Simulation summary

## cubic NbW3 [Fm-3m, no. 225]
DFT (r2SCAN) results
lowest ω_opt(Γ) (< 0 if imaginary): 172.1 cm^-1
mean linear expansion coefficient α at 300 K: 4.482 ×10⁻⁶ K⁻¹
average Grüneisen parameter at 300 K: 1.584
C_p(300 K): 95.40 J/(mol K)
standard entropy at 298.15 K: 125.00 J/(mol K)

## tetragonal Ba2Ag4Ga3Ge [P-4m2, no. 115]
DFT (r2SCAN) results
distance to the convex hull: 91 meV/atom
crystal binding energy relative to isolated atoms: 3.09 eV atom⁻¹
DOS at the Fermi level: 0.59 per eV per atom
bare electronic specific heat coefficient γ: 13.8 mJ/(mol K²)
mass density: 6.99 g/cm3

## non-crystalline Si22.6K9.4Mg9O58.9
r²SCAN+rVV10 results
remark: a learned potential made the glass
vibrational entropy S_vib at 300 K: 2.12 k_B per atom
phonon zero-point energy: 88.5 meV/atom

## tetragonal Sc2SbTe [P4/mmm, no. 123]
DFT (PBEsol) results
lowest ω_opt(Γ) (< 0 if imaginary): 45.29 cm^-1
mean linear expansion coefficient α at 300 K: 12.91 ×10⁻⁶ K⁻¹
CTE perpendicular to c at 300 K: 13.25 ×10⁻⁶ K⁻¹
linear thermal expansion coefficient parallel to the c axis at 300 K: 12.24 ×10⁻⁶ K⁻¹
average Grüneisen parameter at 300 K: 1.697
C_p(300 K): 98.56 J/(mol K)

## trigonal CaNi2AgZn2 [P-3m1, no. 164]
PBEsol+DMFT results
Sommerfeld coefficient γ: 7.698 mJ/(mol K²)

## orthorhombic Ba2LaCu2CoO7 [Pmmm, no. 47]
DFT (r2SCAN) results
distance to the convex hull: 26 meV/atom
crystal binding energy relative to isolated atoms: 5.23 eV atom⁻¹
DOS at the Fermi level: 0.17 per eV per atom
bare electronic specific heat coefficient γ: 5.3 mJ/(mol K²)
mass density: 6.54 g/cm3

## monoclinic BaAuGaSe3 [C2/m, no. 12]
PET-MAD, harmonic, on a structure that the potential relaxed and DFT didn't results
upper-to-lower edge frequency ratio of the lowest phonon band gap (machine-learning potential, 1 if no gap): 1.35
vibrational zero-point energy calculated with a machine learning force field: 22.8 meV/atom
S_vib (298 K, MLIP): 265.2 J/(mol K)

## tetragonal Ca2Cu3ZnSn4 [P-4m2, no. 115]
DFT (r2SCAN) results
distance to the convex hull: 36 meV/atom
crystal binding energy relative to isolated atoms: 3.36 eV atom⁻¹
DOS at the Fermi level: 0.32 per eV per atom
bare electronic specific heat coefficient γ: 7.6 mJ/(mol K²)
mass density: 6.30 g/cm3
formation energy E_f calculated with spin–orbit coupling (SOC): -0.323 eV atom⁻¹